C4H9NaO7 in P-1, #2, hole transport | r²SCAN with spin–orbit coupling (remark: The holes are so heavy that they may hop rather than move in bands, which the calculation assumes) | thermopower S with 1e+18 carriers/cm³ at 600 K: 848 μV K⁻¹ | thermopower S with 1e+19 carriers/cm³ at 600 K: 650 μV K⁻¹ | thermopower S with 1e+20 carriers/cm³ at 600 K: 452 μV K⁻¹ | thermopower S with 1e+21 carriers/cm³ at 600 K: 254 μV K⁻¹
Hg3CdSe4 in Pmn21, holes | r²SCAN with spin–orbit coupling (remark: The undoped crystal's own electrons and holes change the coefficient by 10 μV/K or more up to 10¹⁹ per cm³ at 300 K, up to 10²⁰ at 600 K and up to 10²⁰ at 900 K, and the second set's often at heavier doping and lower temperature too. Those values, of which some even have their sign reversed, hang on the gap, and on giving electrons and holes the same relaxation time. r2SCAN can close a real gap. HSE06 gives these bands a gap of 0.21 eV) | thermopower S with 1e+18 carriers/cm³ at 600 K: -71 μV K⁻¹ | thermopower S with 1e+19 carriers/cm³ at 600 K: -10 μV K⁻¹ | thermopower S with 1e+20 carriers/cm³ at 600 K: 185 μV K⁻¹ | thermopower S with 1e+21 carriers/cm³ at 600 K: 85 μV K⁻¹
Nb3S5 in P1, #1, hole transport | HSE06 with spin–orbit coupling | thermopower S with 1e+18 carriers/cm³ at 600 K: 17 μV K⁻¹ | thermopower S with 1e+19 carriers/cm³ at 600 K: 24 μV K⁻¹ | thermopower S with 1e+20 carriers/cm³ at 600 K: 75 μV K⁻¹ | thermopower S with 1e+21 carriers/cm³ at 600 K: 48 μV K⁻¹
Lu2O5Ti in Cmcm, #63, free carriers (electrons) | r²SCAN with spin–orbit coupling (remark: The electrons are so heavy that they may hop rather than move in bands, which the calculation assumes) | thermopower S with 1e+18 carriers/cm³ at 600 K: -840 μV K⁻¹ | thermopower S with 1e+19 carriers/cm³ at 600 K: -641 μV K⁻¹ | thermopower S with 1e+20 carriers/cm³ at 600 K: -443 μV K⁻¹ | thermopower S with 1e+21 carriers/cm³ at 600 K: -242 μV K⁻¹
O19Sc2Zr8 in P-4m2, #115, hole transport | r²SCAN with spin–orbit coupling (remark: The holes are so heavy that they may hop rather than move in bands, which the calculation assumes) | thermopower S with 1e+18 carriers/cm³ at 600 K: 756 μV K⁻¹ | thermopower S with 1e+19 carriers/cm³ at 600 K: 558 μV K⁻¹ | thermopower S with 1e+20 carriers/cm³ at 600 K: 360 μV K⁻¹ | thermopower S with 1e+21 carriers/cm³ at 600 K: 164 μV K⁻¹
SSeZr in P3m1, #156, hole transport | HSE06 with spin–orbit coupling | thermopower S with 1e+18 carriers/cm³ at 600 K: 585 μV K⁻¹ | thermopower S with 1e+19 carriers/cm³ at 600 K: 389 μV K⁻¹ | thermopower S with 1e+20 carriers/cm³ at 600 K: 211 μV K⁻¹ | thermopower S with 1e+21 carriers/cm³ at 600 K: 77 μV K⁻¹
cubic disilver oxide in Pn-3m, #224, hole transport | HSE06 with spin–orbit coupling | thermopower S with 1e+18 carriers/cm³ at 600 K: 579 μV K⁻¹ | thermopower S with 1e+19 carriers/cm³ at 600 K: 384 μV K⁻¹ | thermopower S with 1e+20 carriers/cm³ at 600 K: 214 μV K⁻¹ | thermopower S with 1e+21 carriers/cm³ at 600 K: 121 μV K⁻¹
BiRbS2 in R-3m, #166, free carriers (electrons) | HSE06 with spin–orbit coupling | thermopower S with 1e+18 carriers/cm³ at 600 K: -486 μV K⁻¹ | thermopower S with 1e+19 carriers/cm³ at 600 K: -292 μV K⁻¹ | thermopower S with 1e+20 carriers/cm³ at 600 K: -126 μV K⁻¹
holmium oxysulfide (Ho2O2S) in P-3m1, #164, free carriers (electrons) | hybrid DFT (HSE06) | thermopower S with 1e+18 carriers/cm³ at 600 K: -596 μV K⁻¹ | thermopower S with 1e+19 carriers/cm³ at 600 K: -398 μV K⁻¹ | thermopower S with 1e+20 carriers/cm³ at 600 K: -212 μV K⁻¹ | thermopower S with 1e+21 carriers/cm³ at 600 K: -78 μV K⁻¹
Al3Ho in Pm-3m, #221, free carriers (electrons) | hybrid DFT (HSE06) | thermopower S with 1e+18 carriers/cm³ at 600 K: 0 μV K⁻¹ | thermopower S with 1e+19 carriers/cm³ at 600 K: 0 μV K⁻¹ | thermopower S with 1e+20 carriers/cm³ at 600 K: 0 μV K⁻¹ | thermopower S with 1e+21 carriers/cm³ at 600 K: 0 μV K⁻¹
BKLi2O3 in Pnma, #62, hole transport | r²SCAN with spin–orbit coupling (remark: The holes are so heavy that they may hop rather than move in bands, which the calculation assumes) | thermopower S with 1e+18 carriers/cm³ at 600 K: 821 μV K⁻¹ | thermopower S with 1e+19 carriers/cm³ at 600 K: 622 μV K⁻¹ | thermopower S with 1e+20 carriers/cm³ at 600 K: 424 μV K⁻¹ | thermopower S with 1e+21 carriers/cm³ at 600 K: 222 μV K⁻¹
ZnGa2TeSe3 in P1, electrons | HSE06 with spin–orbit coupling | thermopower S with 1e+18 carriers/cm³ at 600 K: -407 μV K⁻¹ | thermopower S with 1e+19 carriers/cm³ at 600 K: -227 μV K⁻¹ | thermopower S with 1e+20 carriers/cm³ at 600 K: -102 μV K⁻¹
Rb3Au7 in Cmmm, electrons | HSE06 with spin–orbit coupling | thermopower S with 1e+18 carriers/cm³ at 600 K: -2 μV K⁻¹ | thermopower S with 1e+19 carriers/cm³ at 600 K: -2 μV K⁻¹ | thermopower S with 1e+20 carriers/cm³ at 600 K: -2 μV K⁻¹ | thermopower S with 1e+21 carriers/cm³ at 600 K: 1 μV K⁻¹
N2O3Ti3 in Cmcm, #63, hole transport | r²SCAN with spin–orbit coupling | thermopower S with 1e+18 carriers/cm³ at 600 K: 583 μV K⁻¹ | thermopower S with 1e+19 carriers/cm³ at 600 K: 386 μV K⁻¹ | thermopower S with 1e+20 carriers/cm³ at 600 K: 201 μV K⁻¹ | thermopower S with 1e+21 carriers/cm³ at 600 K: 85 μV K⁻¹
CuScZrSe4 in Imma, electrons | HSE06 with spin–orbit coupling | thermopower S with 1e+18 carriers/cm³ at 600 K: -204 μV K⁻¹ | thermopower S with 1e+19 carriers/cm³ at 600 K: -221 μV K⁻¹ | thermopower S with 1e+20 carriers/cm³ at 600 K: -99 μV K⁻¹
F6Mg2Zn in Pnnm, #58, free carriers (electrons) | r²SCAN with spin–orbit coupling | thermopower S with 1e+18 carriers/cm³ at 600 K: -508 μV K⁻¹ | thermopower S with 1e+19 carriers/cm³ at 600 K: -312 μV K⁻¹ | thermopower S with 1e+20 carriers/cm³ at 600 K: -134 μV K⁻¹
FO3ScSr2 in P4/nmm, #129, free carriers (electrons) | HSE06 with spin–orbit coupling | thermopower S with 1e+18 carriers/cm³ at 600 K: -486 μV K⁻¹ | thermopower S with 1e+19 carriers/cm³ at 600 K: -291 μV K⁻¹ | thermopower S with 1e+20 carriers/cm³ at 600 K: -119 μV K⁻¹
Janus SSeSn, hole transport | r²SCAN with spin–orbit coupling (remark: The undoped crystal's own electrons and holes change the coefficient by 10 μV/K or more up to 10¹⁸ per cm³ at 900 K, and the second set's often at heavier doping and lower temperature too. Those values hang on the gap, and on giving electrons and holes the same relaxation time. r2SCAN usually makes a gap too narrow. HSE06 gives these bands a gap of 1.48 eV) | thermopower S with 1e+18 carriers/cm³ at 600 K: 715 μV K⁻¹ | thermopower S with 1e+19 carriers/cm³ at 600 K: 518 μV K⁻¹ | thermopower S with 1e+20 carriers/cm³ at 600 K: 325 μV K⁻¹ | thermopower S with 1e+21 carriers/cm³ at 600 K: 158 μV K⁻¹
F6PbPt in R-3m, #166, hole transport | r²SCAN with spin–orbit coupling | thermopower S with 1e+18 carriers/cm³ at 600 K: 798 μV K⁻¹ | thermopower S with 1e+19 carriers/cm³ at 600 K: 600 μV K⁻¹ | thermopower S with 1e+20 carriers/cm³ at 600 K: 401 μV K⁻¹ | thermopower S with 1e+21 carriers/cm³ at 600 K: 201 μV K⁻¹
SrTiGe2O7 in C2, holes | r²SCAN with spin–orbit coupling | thermopower S with 1e+18 carriers/cm³ at 600 K: 779 μV K⁻¹ | thermopower S with 1e+19 carriers/cm³ at 600 K: 581 μV K⁻¹ | thermopower S with 1e+20 carriers/cm³ at 600 K: 384 μV K⁻¹ | thermopower S with 1e+21 carriers/cm³ at 600 K: 197 μV K⁻¹
BaCa2O9Si3 in P-1, #2, free carriers (electrons) | HSE06 with spin–orbit coupling | thermopower S with 1e+18 carriers/cm³ at 600 K: -479 μV K⁻¹ | thermopower S with 1e+19 carriers/cm³ at 600 K: -284 μV K⁻¹ | thermopower S with 1e+20 carriers/cm³ at 600 K: -113 μV K⁻¹
scheelite lutetium orthoniobate, free carriers (electrons) | HSE06 with spin–orbit coupling | thermopower S with 1e+18 carriers/cm³ at 600 K: -814 μV K⁻¹ | thermopower S with 1e+19 carriers/cm³ at 600 K: -616 μV K⁻¹ | thermopower S with 1e+20 carriers/cm³ at 600 K: -418 μV K⁻¹ | thermopower S with 1e+21 carriers/cm³ at 600 K: -220 μV K⁻¹